r2SCAN+D3(BJ) run on CH3F2NOS (P-1), -2% biaxial strain in the (100) plane finished: E_strain = 0.529 meV atom⁻¹, average in-plane stress (σ_xx + σ_yy)/2 (tensile > 0) = -0.366 GPa
DFT (PBEsol) run on AlBN2 (R3m), +2.25% shear strain between [1-100] and [0001] finished: E_strain = 1.544 meV atom⁻¹, shear component of the stress tensor = 2.734 GPa
MS-PBEl run on MnP-type NiSi, +1% biaxial strain in the (100) plane finished: E_strain = 1.942 meV atom⁻¹, average in-plane stress (σ_xx + σ_yy)/2 (tensile > 0) = 2.578 GPa
r2SCAN meta-GGA run on delafossite CuYO2 (R-3m, rhombohedral), +1% uniaxial strain along [11-20] finished: E_strain = 0.718 meV atom⁻¹, uniaxial stress (tension positive) = 1.497 GPa
AM05 run on MgAs2O6 (P-31m, trigonal), -2.4% uniaxial strain along [11-20] finished: E_strain = 5.820 meV atom⁻¹, uniaxial stress (tension positive) = -7.226 GPa
TPSS run on Ge2Bi2Se5, sheet, -0.5% biaxial strain in its plane finished: E_strain = 0.392 meV atom⁻¹, average in-plane stress (tensile positive) = -0.767 N/m
r2SCAN meta-GGA run on zincblende BN, -1.5% uniaxial strain along [111], other dimensions held finished: E_strain = 4.544 meV atom⁻¹, uniaxial stress (tension positive) = -15.97 GPa
r2SCAN meta-GGA run on CdBeGeS3O (P1, triclinic), +2% biaxial strain in the (010) plane, other dimensions held finished: E_strain = 6.923 meV atom⁻¹, average in-plane stress (σ_xx + σ_yy)/2 (tensile > 0) = 2.829 GPa
r2SCAN meta-GGA run on ScHfTaO6 (P-31c), -1.5% biaxial strain in the (0001) plane finished: E_strain = 7.309 meV atom⁻¹, average in-plane stress (σ_xx + σ_yy)/2 (tensile > 0) = -6.308 GPa
PET-OMAD-S (machine-learned potential) run on beta-Lu2Si2O7, +1.12% shear strain between [001] and [010] finished: E_strain = 0.344 meV atom⁻¹, shear component of the stress tensor = 0.800 GPa
GAM run on Sn3InO (Pm-3m), -2% biaxial strain in the (001) plane (remark: doubtful) finished: E_strain = 7.312 meV atom⁻¹
r2SCAN+rVV10 run on monoclinic As2Se3, -3% uniaxial strain along [001] finished: E_strain = 5.910 meV atom⁻¹, uniaxial stress (tension positive) = -2.323 GPa